Simulation summary

[r2SCAN] triclinic Ca3Pb3Ir2O12 (P1): unit-cell volume = 271.4 Å³, number of formula units Z = 1
[r2SCAN+rVV10] orthorhombic KNb2Se4 (Pnnm): conventional cell volume (Z = 2) = 354.1 Å³
[HSE06] monoclinic Hg2AlPSe2 (Cc): unit cell volume (24 atoms) = 630.2 Å³
[r2SCAN] CsAsS2 (P21/c): unit cell volume (Z = 4) = 571.8 Å³
[PET-OMat-S (machine-learned potential)] orthorhombic Co2RhNi2Al5 (Amm2): unit cell volume = 244.4 Å³, number of formula units Z = 2
[HSE06] Ba2As (Fm-3m): unit cell volume = 479.1 Å³, number of formula units Z = 4
[optPBE-vdW] orthorhombic MgY3N (Pmmm): unit cell volume (Z = 1) = 118.4 Å³
[PBE] trigonal Mn3TiNb2P6 (P-31m): unit cell volume (Z = 1) = 173.2 Å³, volume per atom = 14.43 Å³
[r2SCAN+rVV10] trigonal HgPt2Te3 (P-3m1): cell volume = 295.6 Å³, number of atoms in the cell = 12
[MACE-MPA-0 (machine-learned potential)] orthorhombic Hf2TiGeO8 (Pmmm): unit cell volume = 137.7 Å³, number of atoms in the cell = 12
[PBE] cubic CdSc2O4 (Fd-3m): volume of the conventional unit cell (Z = 8) = 751.1 Å³, volume per atom = 13.41 Å³
[PBE+D3(BJ)] trigonal ordered TaS0.25Se1.75 (P3m1): unit cell volume (12 atoms) = 249.1 Å³, volume per atom = 20.76 Å³
[PBE+D3(BJ)] rhombohedral GaSbSeTe2 (R3m): volume of the unit cell (hexagonal axes) = 405.0 Å³, number of atoms in the cell = 15, volume per atom = 27.00 Å³
[r2SCANh] orthorhombic strontium indium sulfide (Fddd): unit cell volume = 5867 Å³, number of atoms in the cell = 224
[MS2] hexagonal close-packed zinc: volume of the conventional unit cell = 28.04 Å³, number of atoms in the cell = 2, volume per atom = 14.02 Å³
[LDA] orthorhombic NbCuZn (Cmcm): cell volume V = 166.3 Å³, number of atoms in the cell = 12
[HSE06] tetragonal titania (I4/mmm): volume of the unit cell (24 atoms) = 593.5 Å³
[r2SCAN+U] AlVO(BO3) (P21/c): unit cell volume (Z = 8) = 511.3 Å³
[r2SCAN] monoclinic Ga6Se7 (P21/m): volume of the conventional unit cell = 629.2 Å³, number of atoms in the cell = 26, volume per atom = 24.20 Å³
[HSE06] trigonal MgCd3SeTe3 (P3m1): unit cell volume = 266.6 Å³, number of atoms in the cell = 8
[WC] AgCuPdAl (F-43m): volume of the unit cell = 225.8 Å³, number of atoms in the cell = 16
[r2SCAN+rVV10] KIn5I6 (C2/m): conventional cell volume (24 atoms) = 990.5 Å³
[r2SCAN+U+rVV10] monoclinic manganic phosphate (C2/c): unit cell volume (24 atoms) = 298.6 Å³, volume per atom = 12.44 Å³
[r2SCAN] TiTa2Mo (Immm): unit cell volume (Z = 2) = 137.0 Å³, volume per atom = 17.12 Å³